Simulation summary

At the r2SCAN+rVV10 level, hexagonal barium gold antimonide BaAuSb (space group P-6m2, no. 187) shows a convex hull distance ΔE<sub>hull</sub> of 19 meV/atom, a cohesive energy of the solid of 3.99 eV atom⁻¹, a DOS at E<sub>F</sub> of 0.12 per eV per atom, a Sommerfeld constant without mass enhancement of 0.87 mJ/(mol K²), a ρ<sub>calc</sub> of 8.20 g/cm^3 and an E<sub>form</sub> (SOC) of -1.045 eV atom⁻¹. At the PBEsol+DMFT level, a (110)-oriented monoclinic iridium nickel germanide Ir<sub>2</sub>NiGe<sub>4</sub> surface (space group C2/m, no. 12) (10.1 Å thick film) shows an electronic heat capacity coefficient of 9.968 mJ/(mol K²). At the DFT (r2SCAN) level, monoclinic intermetallic CsRb<sub>3</sub>Mg<sub>2</sub>Pb<sub>2</sub> (space group Pm, no. 6) shows a lattice vibrational entropy at 50 K of 124.8 J/(mol K), a lattice vibrational entropy at 100 K of 234.4 J/(mol K), a lattice vibrational entropy at 200 K of 361.6 J/(mol K), a lattice vibrational entropy at 298 K of 438.4 J/(mol K), a lattice vibrational entropy at 600 K of 576.8 J/(mol K) and a lattice vibrational entropy at 1000 K of 678.4 J/(mol K). According to DFT (r2SCAN), rhombohedral intermetallic Sc<sub>4</sub>RhPd<sub>2</sub>Ga (space group R-3m, no. 166) has a convex hull distance ΔE<sub>hull</sub> of 11 meV/atom, a cohesive energy of the solid of 4.96 eV atom⁻¹, a DOS at E<sub>F</sub> of 0.41 per eV per atom, a Sommerfeld constant without mass enhancement of 7.68 mJ/(mol K²) and a ρ<sub>calc</sub> of 6.59 g/cm^3. At the r2SCAN+rVV10 level, triclinic potassium silver copper chloride KAg<sub>2</sub>CuCl<sub>6</sub> (space group P1, no. 1) shows a convex hull distance ΔE<sub>hull</sub> of 53 meV/atom, a cohesive energy of the solid of 2.91 eV atom⁻¹, a DOS at E<sub>F</sub> of 0.30 per eV per atom, a Sommerfeld constant without mass enhancement of 7.2 mJ/(mol K²) and a ρ<sub>calc</sub> of 3.66 g/cm^3. According to DFT (r2SCAN), tetragonal intermetallic TiNi<sub>2</sub>Pd (space group P4/mmm, no. 123) has a convex hull distance ΔE<sub>hull</sub> of 55 meV/atom, a cohesive energy of the solid of 5.00 eV atom⁻¹, a DOS at E<sub>F</sub> of 0.23 per eV per atom, a Sommerfeld constant without mass enhancement of 2.20 mJ/(mol K²) and a ρ<sub>calc</sub> of 8.98 g/cm^3. At the PBEsol+DMFT level, cubic titanium iridium boride Ti<sub>2</sub>Ir<sub>6</sub>B (space group Fm-3m, no. 225) shows an electronic heat capacity coefficient of 7.560 mJ/(mol K²). According to DFT (r2SCAN), ZrRu2Sn (space group Fm-3m) has a lowest optical phonon frequency at Γ (imaginary shown as negative) of 186.7 cm-1, an orientation-averaged linear thermal expansion coefficient α<sub>L</sub>(300 K) of 6.777 10⁻⁶/K, a Grüneisen coefficient at a temperature of 300 K of 1.823, a molar heat capacity at constant pressure and 300 K of 94.88 J/(mol K) and an entropy S at T = 298.15 K of 122.40 J/(mol K). According to DFT (r2SCAN), Sc2MgIr2 (space group Immm) has a convex hull distance ΔE<sub>hull</sub> of 92 meV/atom, a cohesive energy of the solid of 5.61 eV atom⁻¹, a DOS at E<sub>F</sub> of 0.51 per eV per atom, a Sommerfeld constant without mass enhancement of 6.05 mJ/(mol K²), a ρ<sub>calc</sub> of 9.08 g/cm^3 and an E<sub>form</sub> (SOC) of -0.797 eV atom⁻¹. According to PBEsol+DMFT, tetragonal zirconium nickel copper silicide ZrNiCuSi<sub>2</sub> (space group I-4m2, no. 119) has an electronic heat capacity coefficient of 3.220 mJ/(mol K²). At the DFT (r2SCAN) level, NbCrRuZn (space group F-43m) shows a convex hull distance ΔE<sub>hull</sub> of 25 meV/atom, a cohesive energy of the solid of 4.63 eV atom⁻¹, a DOS at E<sub>F</sub> of 0.05 per eV per atom, a Sommerfeld constant without mass enhancement of 0.48 mJ/(mol K²) and a ρ<sub>calc</sub> of 8.85 g/cm^3. At the PBEsol+DMFT level, tetragonal intermetallic CoPtCuAl<sub>5</sub> (space group P4mm, no. 99) shows an electronic heat capacity coefficient of 15.056 mJ/(mol K²).